First-principles data

With DFT (PBEsol), we obtain for Zn₄STe₂Se [Pm, no. 6] an average distance between Te and its 4 nearest neighbours of 2.589 Å and an average distance between Se and its 4 nearest neighbours of 2.453 Å.